Calculated properties

* MgZn7Ti8N16 (space group P1): r2SCANh magnetic moment 0.00 μB per formula unit
* Tc4GeAs6Te (space group Pm): DFT (LDA) total magnetization 0.00 μB per formula unit
* CoTi2S4 (space group P-3m1): DFT (r2SCAN) total spin moment 1.02 μB/formula unit
* hexagonal antiperovskite Ba3SbN (space group P63/mmc): DFT (r2SCAN) total magnetic moment per formula unit 0.00 μB
* CaFeO2 (space group P-421m): DFT (r2SCAN) net magnetic moment 0.00 μB/formula unit
* Ag2Mg4ScAlS8 (space group Cmmm): DFT (r2SCAN) total magnetic moment per formula unit 0.00 Bohr magnetons
* Bi2Ni2S5 (space group P-1): r2SCAN+rVV10 total spin moment 0.00 μB per formula unit
* OsW2Te4 (space group P1): r2SCAN+rVV10 net moment 0.00 μB/formula unit
* Hf2VSe3Te3 (space group Cm): rVV10 (remark: another spin order may be lower) total magnetic moment per formula unit 1.48 μB
* Zr35Ti36NiAl36 (space group R-3m): DFT (r2SCAN) (remark: the magnetic order is undecided) total magnetic moment per formula unit 2.33 Bohr magnetons
* Sr3Al2P4 (space group C2/c): DFT (r2SCAN) net magnetic moment 0.00 μB/formula unit
* LiPbTiH6 (space group P4/nmm): rSCAN (remark: another spin order may be lower) total magnetization 0.99 μB per formula unit